Calculated properties

Ca2Ag3Cl8 (C2/m) by r²SCAN+rVV10 -> formation energy -1.59 eV/atom
C16H40As2N2Se6 (P-1) by r²SCAN+rVV10 -> formation energy -0.16 eV/atom